## PdMnSeS<sub>3</sub> (No. 8)
M06-SX results
highest spin magnetic moment among all atomic sites: 3.741 μ_B

## VAl<sub>3</sub>O<sub>4</sub>Cl<sub>4</sub> (No. 42)
r2SCAN+SOC results
highest spin magnetic moment among all atomic sites: 1.849 μ_B
highest atom-resolved orbital moment m<sub>L</sub> in absolute value: 0.020 μ_B